{"compound": "TaSrN2", "space_group": "R-3m", "method": "r²SCAN", "unit cell volume (hexagonal axes, Z = 3) [Å³]": 158.3}
{"compound": "Pt2MoSi3", "space_group": "Pmc2_1", "method": "MACE-MPA-0 (machine-learned potential)", "cell volume V [Å³]": 176.8, "number of atoms in the cell": 12}
{"compound": "NbAlMg2O6", "space_group": "I4/m", "method": "r²SCAN", "volume of the unit cell (Z = 2) [Å³]": 205.7}
{"compound": "Sc2TeI2", "space_group": "R-3m", "method": "r2SCAN+D4", "conventional cell volume (hexagonal axes) [Å³]": 460.8, "number of formula units Z": 3}